DFT results

r²SCAN+rVV10 predicts that ML MoTe₂/HfTe₂ has a unrelaxed work of separation of 0.264 J/m², a spacing of 3.76 Å, a work function of the contact of 4.88 eV and a change of vacuum level on adding the sheet of -0.0978 eV.
HSE06 + spin-orbit coupling predicts that holes in C₁₄H₁₂CdN₈S₂ (P1̄, triclinic) has a Seebeck coefficient at 600 K (doping 1e+18 per cm³) of 667 μV/K, a Seebeck coefficient at 600 K (doping 1e+19 per cm³) of 468 μV/K, a Seebeck coefficient at 600 K (doping 1e+20 per cm³) of 270 μV/K and a Seebeck coefficient at 600 K (doping 1e+21 per cm³) of 70 μV/K.
r²SCAN+rVV10 gives amorphous Hf₀.₈₄Ti₀.₁₆O₂ (remark: a learned potential made the glass; this method failed its lab check; its conductivities tend to be low) a Allen-Feldman thermal conductivity (100 K) of 0.412 W/(m K), a Allen-Feldman thermal conductivity (150 K) of 0.579 W/(m K), a Allen-Feldman thermal conductivity (200 K) of 0.708 W/(m K), a Allen-Feldman thermal conductivity (250 K) of 0.805 W/(m K), a Allen-Feldman thermal conductivity (400 K) of 0.963 W/(m K) and a Allen-Feldman thermal conductivity (500 K) of 1.01 W/(m K).
HSE06 + spin-orbit coupling gives free carriers (electrons) in HfGa₂ (I4₁/amd, tetragonal) a Seebeck coefficient at 300 K (doping 1e+21 per cm³) of 3 μV/K.
r²SCAN+rVV10 predicts that a neutral selenium vacancy in rock-salt lead selenide (Fm3̄m, cubic) (Se-rich chemical potentials) has a unrelaxed formation energy of 2.65 eV and a change of net moment of 0.0 μB.
HSEsol predicts that Hf₂Sn (I4/mmm, tetragonal) has a calculated band gap of 0.00 eV.
r²SCAN predicts that SmFeB₄ (Pbam, orthorhombic) has a site moments without 4f moments (Fe) of 1.78 μB.
r²SCAN+rVV10 gives Sc₅Si₃(101̄0) with a Nb(110) overlayer a work of separation of 3.85 J/m², a shortest distance across of 2.57 Å and a contact potential of 0.06 eV.
r²SCAN predicts that KLiSO4 (P31c) has an energy of formation of -2.05 eV/atom.
r²SCAN+rVV10 gives the (100) surface of Mn2TeCl2 (Ibam) a surface energy of 0.28 J/m2.
r²SCAN predicts that Ca₃Rh₄Ge₄ (I4̄3m, cubic) has an energy of formation of -0.83 eV/atom.
r²SCAN with HSE06 band edges predicts that an indium substitutional on cadmium in ordered Mg₀.₂₅Cd₀.₇₅O (P4̄3m, cubic) (defect formation energy minimized over growth conditions) (remark: Its formation energy is below zero at every Fermi level, so either the crystal takes up this defect in bulk, or a competing phase that would limit it isn't listed) has a formation energy with Fermi level at valence band top (charge +1) of -2.38 eV and a formation energy with Fermi level at valence band top (charge 0) of -0.58 eV.